According to r2SCAN+rVV10, R-3m NaInS2(10-11) on P-6m2 InSe(0001) has an interfacial work of separation of 0.247 J m-2, a shortest film–substrate distance of 2.87 Å and a dipole potential step across the interface of -0.302 eV.

According to r2SCAN+rVV10, LaPd3(110) on Sr2GeSe4(010) (remark: this method failed a lab check: work of separation) has an interfacial work of separation of 1.37 J m-2.

At the r2SCAN+rVV10 level, RuO2(100) on TlAgTe(001) (remark: this method failed a lab check: work of separation) shows an interfacial work of separation of 0.82 J m-2.

At the r2SCAN+rVV10 level, PtSe2(0001) on SnSb2Te4(0001) (remark: this method failed a lab check: work of separation) shows an interfacial work of separation of 0.27 J m-2.

According to r2SCAN+rVV10, NiAl(110) on GaTe(20-1) (remark: this method failed a lab check: work of separation) has an interfacial work of separation of 0.34 J m-2.

At the r2SCAN+rVV10 level, AlN(0001)A on GaS(0001) shows an interfacial work of separation of 0.99 J m-2, a shortest film–substrate distance of 1.94 Å and a dipole potential step across the interface of -0.32 eV.

According to r2SCAN+rVV10, an Ag(111)/ZrC(001) (rock salt type) stack has an interfacial work of separation of 1.69 J m-2, a work of adhesion W_ad (at most 2γ_metal) of 1.69 J m-2, a θ_c of 68.8 deg and an interfacial distance of 2.42 Å.

According to r2SCAN+rVV10, ZrN(100) on Ba2SnO4(001) (remark: this method failed a lab check: work of separation) has an interfacial work of separation of 0.630 J m-2.

According to r2SCAN+rVV10, Ag(100) on ScAl3(100), fit 2 has an interfacial work of separation of 2.85 J m-2, a shortest film–substrate distance of 2.71 Å and a contact potential difference (CPD) of -0.0759 eV.

At the r2SCAN+rVV10 level, MoP(0001) on GdTaO4(001) (remark: this method failed a lab check: work of separation) shows an interfacial work of separation of 2.08 J m-2.

At the r2SCAN+rVV10 level, SrIn2O4(001) on BaTe2(112) shows an interfacial work of separation of 0.85 J m-2, a shortest film–substrate distance of 2.57 Å and a dipole potential step across the interface of -0.33 eV.

At the r2SCAN+rVV10 level, GdAlO3(110) on Al4CO4(110) shows an interfacial work of separation of 2.26 J m-2, a shortest film–substrate distance of 1.79 Å and a dipole potential step across the interface of -1.49 eV.

At the r2SCAN+rVV10 level, Ni3B(010) on cubic GaN(110) (remark: this method failed a lab check: work of separation) shows an interfacial work of separation of 3.21 J m-2.

At the r2SCAN+rVV10 level, La2Hf2O7(110) on TaRuSb(110) shows an interfacial work of separation of 1.15 J m-2, a shortest film–substrate distance of 1.93 Å and a dipole potential step across the interface of -1.49 eV.

According to r2SCAN+rVV10, Pm-3m ScPt(111) on P-3m1 CaMg2Sb2(0001) (remark: this method failed a lab check: work of separation) has an interfacial work of separation of 1.99 J m-2.

At the r2SCAN+rVV10 level, Ag2BaSnSe4(100) on Rb3AuO(110) shows an interfacial work of separation of 0.480 J m-2, a shortest film–substrate distance of 1.82 Å and a dipole potential step across the interface of 3.11 eV.